DFT results

DFT-r2SCAN predicts that BiGa2S4 (P4/nnc) (at 300 K) has a phonon thermal conductivity (κ_ph) of 4.6 W/m-K, an isotopically pure κ_ph of 4.7 W/m-K, a lattice thermal conductivity at a grain size of 100 nm of 2.6 W/m-K, a lattice component of thermal diffusivity of 3.0 mm²/s, a C_V/V of 1.51 MJ/(m³ K) and an anharmonic phonon linewidth as a percentage of phonon frequency (weighted by heat capacity) of 1.8. r2SCAN+U gives MgMoF6 (P-31c) a mass density of 3.83 g/cm³.